Calculated properties

## Sn3PoS8 (space group R-3m)
r2SCAN+rVV10 results
IE (monolayer): 6.52 eV
E_vac − E_CBM (monolayer): 5.11 eV
layer thickness between outermost atomic planes: 3.00 angstrom
layer strain upon isolation from the bulk: -0.2 %
center-to-center distance between adjacent layers in the bulk: 6.02 angstrom
distance of closest approach between atoms of different layers: 3.66 angstrom